| formula | symmetry | case | method | remark | result |
|---|---|---|---|---|---|
| zinc-blende boron nitride | - | oxygen interstitial migration, net charge 0 | RPA+ on r2SCAN's orbitals | this method missed its lab check | 3D migration barrier 2.23 eV |
| BeO | P63mc | Zr migration by the interstitial mechanism, wurtzite, charge +2 | r2SCAN meta-GGA | If the spin changes on the way, to 2 unpaired electrons, the barrier in r2SCAN could be as low as 1.98 eV | E_mig within the (0 0 1) plane 2.15 eV; upper-bound migration barrier for 3D percolation 2.54 eV |
| ordered zinc-blende SiGe | - | vanadium interstitial migration, net charge 0, unpaired electrons: 1 | RPA+ on r2SCAN's orbitals | If the spin changes on the way, to 5 unpaired electrons, the barrier in r2SCAN could be as low as 0.89 eV; If the spin changes on the way, to 5 unpaired electrons, the barrier in HSE06 could be as low as 0.68 eV; If the spin changes on the way, to 3 unpaired electrons, the barrier in r2SCAN could be as low as 1.07 eV; If the spin changes on the way, to 3 unpaired electrons, the barrier in HSE06 could be as low as 0.86 eV | 3D migration barrier 1.57 eV |
| bixbyite scandium(III) oxide | Ia3̄, #206 | chromium interstitial migration, triply positive, unpaired electrons: 3 | r2SCAN meta-GGA | r2SCAN's barrier changed by -0.40 eV from the smaller supercell to the larger, so it may not be converged in the cell's size | 3D migration barrier 2.23 eV |
| gallium(III) arsenide (GaAs) | - | boron interstitial migration, singly negative | HSE06 hybrid DFT | - | 3D migration barrier 0.97 eV |
| bixbyite indium sesquioxide | Ia3̄, #206 | copper interstitial migration, doubly positive, unpaired electrons: 1 | r2SCAN meta-GGA | - | 3D migration barrier 0.34 eV |
| cadmium(II) telluride (CdTe) | - | molybdenum interstitial migration, singly positive, unpaired electrons: 5 | RPA+ on HSE06's orbitals | this method missed its lab check | 3D migration barrier 0.25 eV |
| tetragonal barium indium oxide (Ba₃In₂O₆) | I4/mmm, #139 | oxygen interstitial migration, ion charge: -2, path: the easiest | r2SCAN on a learned potential's paths | - | migration barrier 0.98 eV |
| zircon-type ZrSiO₄ | I4₁/amd, #141 | gallium interstitial migration, singly positive | HSE06 hybrid DFT | - | Em along [0 0 1] 0.11 eV |
| zinc(II) oxide (ZnO) | - | nickel–vacancy pair moving on the zinc sublattice, doubly negative, unpaired electrons: 2 | r2SCAN meta-GGA | this method missed its lab check | E_mig (within the (0 0 1) plane) 0.96 eV |
| BAs | F-43m | Zn migration by the interstitial mechanism, zinc-blende, charge +2 | r2SCAN meta-GGA | - | 3D migration barrier 1.44 eV |
| rock-salt strontium monotelluride | - | tellurium diffusion via vacancies, doubly positive | HSE06 hybrid DFT | not checked against measurements | migration barrier for the shortest hop (4.74 Å) 1.66 eV |
| InP | - | Pt migration by the interstitial mechanism, zinc-blende, charge 0 | r2SCAN meta-GGA | - | 3D migration barrier 0.88 eV |
| YOF | R-3m | K migration by the interstitial mechanism, rhombohedral, charge +1 | HSE06 hybrid DFT | - | E_mig within the (0 0 1) plane 2.52 eV |
| hexagonal ruthenium metal (Ru) | P6₃/mmc, #194 | ruthenium interstitial migration, path: the easiest | r2SCAN on a learned potential's paths | - | migration barrier 0.45 eV |
| rutile germanium oxide | - | hydrogen interstitial migration, singly positive | RPA+ on HSE06's orbitals | this method missed its lab check | Em along [0 0 1] 0.78 eV |
| zinc-blende ZnS | - | tungsten interstitial migration, net charge 0 | RPA+ on HSE06's orbitals | The program warned of excitonic_instability at the lowest form or on the highest hop, so an electronic state may not be the lowest; At the highest saddle the closed shell isn't the lowest electronic state; If the spin changes on the way, to 4 unpaired electrons, the barrier in r2SCAN could be as low as 0.61 eV; If the spin changes on the way, to 4 unpaired electrons, the barrier in HSE06 could be as low as 0.64 eV; If the spin changes on the way, to 2 unpaired electrons, the barrier in r2SCAN in the smaller cell could be as low as 0.98 eV; this method missed its lab check | 3D migration barrier 1.54 eV |
| ordered zinc-blende InGaAs₂ | - | hydrogen interstitial migration, singly positive | CCSD(T) embedded in RPA+ | The program warned of gap_may_close; The region's orbitals weren't clearly set apart from the rest in both structures, so the two regions may not be alike | Em along [0 1 0] 0.74 eV |
| aluminium nitride (AlN) | - | platinum interstitial migration, net charge 0 | CCSD(T) embedded in RPA+ | r2SCAN's value in the smaller cell, where this and the later corrections are taken, differs from the larger cell's by 0.23 eV; this method missed its lab check | E_mig (within the (0 0 1) plane) 1.35 eV |
| polar orthorhombic hafnium dioxide | Pca2₁, #29 | tantalum–vacancy pair moving on the hafnium sublattice, triply negative | HSE06 hybrid DFT | - | Em along [0 0 1] 2.79 eV; highest saddle-point energy for solute jumps 2.46 eV |
| NiAs-type IrSn | - | iridium diffusion via vacancies, path: the easiest | r2SCAN on a learned potential's paths | - | migration barrier 2.28 eV |
| anatase titania | - | lanthanum–vacancy pair moving on the titanium sublattice, net charge -5 | r2SCAN meta-GGA | this method missed its lab check | Em along [1 0 0] 2.20 eV |
| magnesia (MgO) | - | beryllium–vacancy pair moving on the magnesium sublattice, doubly negative | r2SCAN meta-GGA | - | 3D migration barrier 1.96 eV; highest saddle-point energy for solute jumps 0.36 eV |
| Cu2O | Pn-3m | F migration by the interstitial mechanism, cuprite, charge -1 | r2SCAN meta-GGA | The lowest form's or the saddle's largest moves, in the smaller cell and then in HSE06, add up to over 0.8 Å, so HSE06's value is less sure | 3D migration barrier 0.25 eV |